crystal; space group; functional; result
Li4Ag2Te3; P-3m1; r2SCAN+D4; "cell volume 208.6 Å³; number of atoms in the cell 9"
HfTa3O8; Cmmm; MACE-MPA-0 (machine-learned potential); "cell volume 253.2 Å³; number of formula units Z 2"
orthorhombic SiP; Cmc21; PBE0; "cell volume 1116 Å³; number of atoms in the cell 48"
chalcopyrite copper gallium sulfide; -; PBEsol+D3(BJ); "cell volume 288.2 Å³; number of atoms in the cell 16"
Fe5Co6Ga; Immm; r²SCAN; "cell volume 275.5 Å³; number of atoms in the cell 24"
VMo7; P4/mmm; GGA-PBEsol; cell volume (Z = 1) 119.9 Å³
Mn3Al; Fm-3m; r²SCAN; "cell volume 235.2 Å³; number of formula units Z 4"
AgCuTl2Cl6; I4/mmm; GGA-PBEsol; "cell volume 467.0 Å³; number of formula units Z 2; volume per atom 23.35 Å³"